First-principles data

We ran r2SCAN+rVV10 on a rhombohedral ScSbTe3(01-18) slab (R3m) and found that its surface energy per unit area is 0.46 J/m^2.
We ran HSE06 hybrid DFT on orthorhombic zirconium titanium nitride ZrTiN (Cmmm) and found that its density of states within about 0.4 eV of the Fermi energy is 0.384 states/eV per atom, its maximum zone-centre phonon frequency ω_max of the modelled cell is 594.1 1/cm and its energy of mixing ΔE_mix (reference states: Zr2N and Ti2N, both in space group Pnnm) is 41.11 meV per atom.
When triclinic lanthanum copper manganese sulfide La4Cu6MnS10 (P-1) (T = 300 K) is calculated with r2SCAN meta-GGA, the a-axis lattice thermal conductivity is 0.77 W/m-K, the b-direction phonon thermal conductivity k_ph is 0.90 W/m-K and the lattice part of the thermal conductivity along c is 0.85 W/m-K.
We ran r2SCAN+rVV10 on Ga2SnCl8 (C2/m) and found that its CBM effective mass is 1.70 m0.
When S on O's site in Sc2(SeO3)3 (P63/m) (site 12i at 0.17 0.75 0.58) is calculated with r2SCAN with HSE06 band edges (remark: further charges may be stable), the (+2/0) defect level above the top of the valence band is 1.58 eV, the (+2/0) defect level below the bottom of the conduction band is 4.13 eV, the (0/−2) defect level above the top of the valence band is 4.21 eV and the (0/−2) defect level below the bottom of the conduction band is 1.50 eV.
When orthorhombic yttrium rhodium germanide Y4Rh3Ge (Pmm2) is calculated with r2SCAN meta-GGA, the average volume of yttrium atoms by Bader partitioning is 16.0 Å³, the average volume of rhodium atoms by Bader partitioning is 27.6 Å³ and the average volume of germanium atoms by Bader partitioning is 26.4 Å³.
We ran DFT (PBEsol) on cubic intermetallic TiNiCo4 (F-43m) and found that its lowest optical phonon frequency at Γ (imaginary shown as negative) is 59.29 1/cm.
When Be3Sn2P4Se (I-4m2) is calculated with DD-r2SCANH with spin-orbit coupling, the calculated band gap is 1.92 eV.
We ran r2SCAN meta-GGA on trigonal ordered Hf0.5Ti0.5As (P-3m1) and found that its mean imaginary dielectric constant ε₂ due to interband transitions at wavelengths of 800 to 2500 nm is 25.
We ran r2SCAN meta-GGA on trigonal cesium sodium silver fluoride Cs3NaAg2F9 (P-3m1) and found that its nearest-neighbour bond length d(Ag–F) is 2.12 Å, its nearest-neighbour bond length d(Na–F) is 2.32 Å and its nearest-neighbour bond length d(Cs–F) is 3.07 Å.
We ran dielectric-dependent PBE0 on the ML tungsten diselenide/Dy0.8Hf0.2O1.6 interface (remark: a learned potential made the glass; this method failed its lab check; 4f levels left out) and found that its calculated band-gap energy of the gate insulator is 5.514 eV.
When VW3Mo2 (Cmmm) is calculated with r2SCAN meta-GGA, the width of the hyperbolic frequency range is 0.00 eV and the mean imaginary dielectric constant ε₂ due to interband transitions at wavelengths of 800 to 2500 nm is 33.
When orthorhombic intermetallic MnNi14Zn (Amm2) is calculated with r2SCAN meta-GGA, the Mn 3d projected DOS at the Fermi level (states/eV per Mn atom) is 0.22, the Ni 3d projected DOS at the Fermi level (states/eV per Ni atom) is 1.00 and the Zn 3d projected DOS at the Fermi level (states/eV per Zn atom) is 0.015.
We ran r2SCAN meta-GGA on orthorhombic hafnium gallium silicide Hf4GaSi3 (Pmm2) and found that its average volume of hafnium atoms by Bader partitioning is 15.0 Å³, its average volume of gallium atoms by Bader partitioning is 18.7 Å³ and its average volume of silicon atoms by Bader partitioning is 19.8 Å³.
We ran r2SCAN+rVV10 on orthorhombic Cr2Se2ClI (Pmm2) and found that its maximum first-shell bond length around iodine is 2.688 Å.
We ran r2SCAN meta-GGA on trigonal intermetallic Zn7Ga4Al (P-3m1) and found that its Bader partial charge averaged over Zn sites is -0.04 e, its Bader partial charge averaged over Ga sites is -0.07 e and its Bader partial charge averaged over Al sites is 0.56 e.
We ran r2SCAN+rVV10 with HSE06 band edges on a Mg-site vacancy (V_Mg) in trigonal intermetallic BaMg2Bi2 (P-3m1) (growth conditions giving the lowest defect formation energy) (remark: further charges may be stable) and found that its midgap formation energy is 1.19 eV.
When orthorhombic titanium nitride Ti3N (Cmmm) is calculated with r2SCAN meta-GGA, the mean atomic volume is 13.7 Å³ per atom.
When tetragonal lithium copper gallium telluride LiCuGa2Te4 (I-4) is calculated with r2SCAN+rVV10, the calculated band gap is 1.22 eV.
When Cs2KPa3S8 (Cm) is calculated with r2SCAN+rVV10, the DOS at E_F with SOC is 0.36 per eV per atom.
When monoclinic zirconium tantalum telluride ZrTaTe6 (Pm) is calculated with r2SCAN+D4, the bulk modulus is 39 GPa.
When cubic intermetallic NbFe2 (Fd-3m) is calculated with r2SCAN meta-GGA, the formation energy from the elements is -0.02 eV atom⁻¹. When NbFe2 (P63/mmc) is measured, the formation enthalpy is -61.505 kJ/mol (298 K).
When monoclinic potassium thallium indium bromide KTl2In3Br6 (C2/m) is calculated with r2SCAN+rVV10, the average volume of potassium atoms by Bader partitioning is 21.1 Å³, the average volume of thallium atoms by Bader partitioning is 31.2 Å³, the average volume of indium atoms by Bader partitioning is 29.8 Å³ and the average volume of bromine atoms by Bader partitioning is 38.4 Å³.
When conduction electrons in trigonal barium strontium sulfide Ba2SrS3 (P-3m1) is calculated with HSE06 with spin–orbit coupling, the Seebeck coefficient at 300 K and a carrier concentration of 1e+18 cm⁻³ is -500 μV/K, the Seebeck coefficient at 300 K and a carrier concentration of 1e+19 cm⁻³ is -304 μV/K, the Seebeck coefficient at 300 K and a carrier concentration of 1e+20 cm⁻³ is -128 μV/K and the Seebeck coefficient at 300 K and a carrier concentration of 1e+21 cm⁻³ is -31 μV/K.
We ran r2SCAN meta-GGA on cubic yttrium palladium sulfide YPd3S4 (Pm-3n) and found that its calculated band gap is 0.00 eV.
When orthorhombic CaMnOSe (Cmc2_1) is calculated with r2SCAN meta-GGA, the C44 is 23.7 GPa, the C55 is 25.3 GPa and the C66 is 39.4 GPa.
We ran DFT (PBEsol) on orthorhombic intermetallic Ni3Cu3Ga2 (Pmmm) ((010) in-plane biaxial strain of +1.5%) and found that its calculated band gap is 0.00 eV.
We ran r2SCAN meta-GGA on trigonal Th2N3H (P3m1) and found that its nearest-neighbour bond length d(N–H) is 1.02 Å and its nearest-neighbour bond length d(Th–N) is 2.31 Å.
When BaU2O7 (I41/amd) is calculated with r2SCAN meta-GGA, the E_above_hull is 0.0 meV per atom, the crystal binding energy relative to isolated atoms is 6.66 eV atom⁻¹, the D_calc is 7.84 g/cc and the spin-orbit-corrected formation energy per atom is -3.411 eV atom⁻¹. When BaU2O7 (I41/amd) is measured, the formation enthalpy is -3237.2 kJ/mol (298.15 K, solution calorimetry).
When orthorhombic zinc bismuth iodide ZnBiI (Cmcm) (+1.6% [001] uniaxial strain, lateral dimensions fixed) is calculated with MACE-MPA-0+D3(BJ) (machine-learned potential) (remark: without LO-TO splitting), the top zone-centre optical mode is 167 1/cm.
When monoclinic CaV3O(PO4)3 (P2_1) is calculated with r2SCAN+U, the average volume of calcium atoms by Bader partitioning is 12.5 Å³, the average volume of vanadium atoms by Bader partitioning is 8.5 Å³, the average volume of phosphorus atoms by Bader partitioning is 2.8 Å³ and the average volume of oxygen atoms by Bader partitioning is 14.9 Å³.
When tetragonal intermetallic Sr5AgIn4 (P4/mmm) is calculated with r2SCAN meta-GGA, the unscreened Drude plasma energy is 4.91 eV, the minimum principal-axis bare plasma energy ħω_p,min is 4.32 eV, the lowest plasmon frequency is 9.99 eV, the −ε′/ε″ (633 nm) is 0.86, the solar absorptance at zero transmittance is 34 % and the luminous transmittance of a 10 nm thick film is 42 %.